Calculated properties

formula	space group	method	result
F₇IXe	No. 87	r2SCAN+rVV10	I–F nearest-neighbor distance 1.85 Å; Xe–F nearest-neighbor distance 2.03 Å
MgSe₂	No. 58	DFT (r2SCAN)	shortest Se–Se bond length 2.38 Å; Mg–Se nearest-neighbor distance 2.71 Å
CrLa₂MgO₆	No. 12	r2SCAN+U	Cr–O nearest-neighbor distance 1.89 Å; Mg–O nearest-neighbor distance 2.03 Å; La–O nearest-neighbor distance 2.37 Å
AgCsNpS₃	No. 63	r2SCAN+rVV10	Ag–S nearest-neighbor distance 2.47 Å; Np–S nearest-neighbor distance 2.74 Å; Cs–S nearest-neighbor distance 3.49 Å
AlB₄Ti₃	No. 47	DFT (r2SCAN)	shortest B–B bond length 1.75 Å; Ti–B nearest-neighbor distance 2.31 Å; Al–B nearest-neighbor distance 2.34 Å
SbSe₄Ti	No. 12	r2SCAN+rVV10	Ti–Se nearest-neighbor distance 2.57 Å; Sb–Se nearest-neighbor distance 2.72 Å
Ba₄N₄V	No. 2	DFT (r2SCAN)	V–N nearest-neighbor distance 1.81 Å; Ba–N nearest-neighbor distance 2.62 Å
CrTe₂Tl	No. 164	r2SCAN+rVV10	Cr–Te nearest-neighbor distance 2.77 Å; Tl–Te nearest-neighbor distance 3.43 Å
TbTe₆Tl₃Y₂	No. 12	r2SCAN+rVV10	Tb–Te nearest-neighbor distance 3.09 Å; Y–Te nearest-neighbor distance 3.09 Å; Tl–Te nearest-neighbor distance 3.43 Å
AgPdY₃	No. 2	DFT (r2SCAN)	shortest Ag–Ag bond length 2.82 Å; Y–Pd nearest-neighbor distance 2.83 Å
Mo9O26	P2/c	DFT (r2SCAN)	Mo–O nearest-neighbor distance 1.70 Å
Ni₃O₈	No. 148	r2SCAN+U	shortest O–O bond length 1.38 Å; Ni–O nearest-neighbor distance 2.00 Å
AsBaPRh₂	No. 63	DFT (r2SCAN)	Rh–P nearest-neighbor distance 2.31 Å; Rh–As nearest-neighbor distance 2.48 Å; Ba–As nearest-neighbor distance 3.31 Å
CdInY	No. 186	DFT (r2SCAN)	Cd–In nearest-neighbor distance 2.85 Å; Y–Cd nearest-neighbor distance 3.16 Å
Na2MoS4	P21/m	r2SCAN+rVV10	Mo–S nearest-neighbor distance 2.17 Å; Na–S nearest-neighbor distance 2.87 Å
GeMn₃Ti₂	No. 194	DFT (r2SCAN)	shortest Mn–Mn bond length 2.37 Å; Mn–Ge nearest-neighbor distance 2.51 Å; Ti–Ge nearest-neighbor distance 2.89 Å
HfPd5Au6	Immm	DFT (r2SCAN)	Hf–Pd nearest-neighbor distance 2.79 Å; Pd–Au nearest-neighbor distance 2.80 Å
InO₁₂Rb₄U₃	No. 139	r2SCAN+U	U–O nearest-neighbor distance 2.02 Å; In–O nearest-neighbor distance 2.19 Å; Rb–O nearest-neighbor distance 3.03 Å
Br₃CeCl	No. 74	r2SCAN+rVV10	Ce–Br nearest-neighbor distance 2.67 Å; Ce–Cl nearest-neighbor distance 2.72 Å
As₄Ca₃Pd₂	No. 12	DFT (r2SCAN)	Pd–As nearest-neighbor distance 2.55 Å; Ca–As nearest-neighbor distance 2.90 Å
BaMoO₆Se	No. 14	DFT (r2SCAN)	Se–O nearest-neighbor distance 1.70 Å; Mo–O nearest-neighbor distance 1.75 Å; Ba–O nearest-neighbor distance 2.77 Å
CoNa₄O₄	No. 2	r2SCAN+U	Co–O nearest-neighbor distance 1.79 Å; Na–O nearest-neighbor distance 2.28 Å
CuO₁₅V₆	No. 2	r2SCAN+U	V–O nearest-neighbor distance 1.57 Å; Cu–O nearest-neighbor distance 1.84 Å
InMgPd	No. 62	DFT (r2SCAN)	Pd–In nearest-neighbor distance 2.71 Å; Mg–Pd nearest-neighbor distance 2.76 Å
Ni₃PdTi₈	No. 123	DFT (r2SCAN)	Ti–Ni nearest-neighbor distance 2.60 Å; Ti–Pd nearest-neighbor distance 2.74 Å
BaBiF₇	No. 205	DFT (r2SCAN)	Bi–F nearest-neighbor distance 2.04 Å; Ba–F nearest-neighbor distance 2.76 Å
AuCu₂Sc	No. 139	DFT (r2SCAN)	Cu–Au nearest-neighbor distance 2.75 Å; Sc–Cu nearest-neighbor distance 2.75 Å
MnNiScSi₂	No. 119	DFT (r2SCAN)	shortest Si–Si bond length 2.30 Å; Mn–Si nearest-neighbor distance 2.35 Å; Ni–Si nearest-neighbor distance 2.35 Å; Sc–Si nearest-neighbor distance 2.92 Å
Cu2CrS4	Imma	DFT (r2SCAN)	Cu–S nearest-neighbor distance 2.24 Å; Cr–S nearest-neighbor distance 2.37 Å
Sr2BiIrO6	P21/c	DFT (r2SCAN)	Ir–O nearest-neighbor distance 1.95 Å; Bi–O nearest-neighbor distance 2.30 Å; Sr–O nearest-neighbor distance 2.51 Å
Li2ScNpO6	R3	DFT (r2SCAN)	Li–O nearest-neighbor distance 1.99 Å; Np–O nearest-neighbor distance 2.01 Å; Sc–O nearest-neighbor distance 2.08 Å
C₃H₅N₃O₂	No. 33	r2SCAN+rVV10	H–N nearest-neighbor distance 1.03 Å; C–H nearest-neighbor distance 1.09 Å; C–O nearest-neighbor distance 1.23 Å; C–N nearest-neighbor distance 1.35 Å